Computed values

DFT-r2SCAN predicts that fluorite-type SrCl2 [Fm-3m] has a unit cell volume of 342.2 Å³ and a number of formula units Z of 4.
DFT-HSE06 gives LiBe2InTe4 [I-42m] a unit cell volume of 432.6 Å³, a number of atoms in the cell of 16 and a volume per atom of 27.04 Å³.
DFT-r2SCAN gives Na2AsS2 [C2/m] a unit cell volume (20 atoms) of 481.2 Å³.
SevenNet-0 (machine-learned potential) predicts that bct Si [I4/mmm] has a unit cell volume of 170.7 Å³ and a number of atoms in the cell of 8.
DFT-r2SCAN gives Au$_2$Pt$_2$Mo [P-3m1] a unit cell volume of 81.22 Å³, a number of atoms in the cell of 5 and a volume per atom of 16.24 Å³.
DFT-r2SCAN predicts that Pd$_2$GeO$_6$ [Pnnm] has a unit cell volume of 186.7 Å³, a number of formula units Z of 2 and a volume per atom of 10.37 Å³.
DFT-r2SCAN gives NiIr$_2$Si [I4/mcm] a unit cell volume of 206.9 Å³, a number of formula units Z of 4 and a volume per atom of 12.93 Å³.
DFT (LDA) predicts that Ti$_2$ZrO [Cmmm] has a unit cell volume of 112.2 Å³, a number of formula units Z of 2 and a volume per atom of 14.02 Å³.
r2SCAN+D3(BJ) predicts that C$_3$H$_3$N$_7$S$_3$ [P-1] has a unit cell volume of 432.8 Å³, a number of atoms in the cell of 32 and a volume per atom of 13.53 Å³.
DFT-r2SCAN predicts that Na$_3$LaO$_4$ [P6$_3$/mmc] has a unit cell volume of 231.8 Å³ and a number of formula units Z of 2.
r2SCAN+rVV10+SOC predicts that GaCdInZnSr [C2] has a unit cell volume (10 atoms) of 232.4 Å³.
r2SCAN+rVV10 gives HfZnO$_3$ [R3c] a unit cell volume (hexagonal axes, 30 atoms) of 343.2 Å³.
DFT-r2SCAN predicts that Al$_{20}$Ga$_4$Fe$_7$ [Pm-3] has a unit cell volume of 431.5 Å³ and a number of formula units Z of 1.
DFT-r2SCAN gives RbBiO2 [R-3m] a unit cell volume (hexagonal axes) of 223.3 Å³ and a number of formula units Z of 3.
DFT-PBE predicts that ordered PdGe$_{0.5}$Si$_{0.5}$ [P4/mmm] has a unit cell volume (4 atoms) of 61.60 Å³.
DFT-r2SCAN gives NbHf$_2$Sb [Ama2] a unit cell volume of 324.3 Å³, a number of formula units Z of 4 and a volume per atom of 20.27 Å³.
DFT (LDA) gives Ta2O5 [Pbam] a unit cell volume (14 atoms) of 233.0 Å³.
PBE+D3(BJ) predicts that ZnMgNI [R3m] has a unit cell volume (hexagonal axes, 12 atoms) of 200.0 Å³.
r2SCAN+rVV10 predicts that zinc blende SnGe has a unit cell volume of 228.1 Å³ and a number of formula units Z of 4.
PBE+D3(BJ) predicts that ScPSe$_2$Te$_2$ [P-6m2] has a unit cell volume (Z = 1) of 142.3 Å³.
DFT-PBEsol predicts that ZnNa$_3$F$_6$ [R3] has a unit cell volume (hexagonal axes) of 389.2 Å³ and a number of formula units Z of 3.
DFT-r2SCAN gives Al$_2$GaY [Cmcm] a unit cell volume (Z = 4) of 328.3 Å³.
DFT-PBEsol predicts that Al$_2$CoRu$_2$ [I4/mmm] has a unit cell volume (10 atoms) of 130.8 Å³.
r2SCAN+rVV10 predicts that Tl$_3$SeF [P2$_1$/m] has a unit cell volume (10 atoms) of 273.7 Å³.